At the PBE+D3 level, rhombohedral LaGaO3 shows a conventional cell volume (hexagonal axes) of 362.8 Å³ and a number of formula units Z of 6.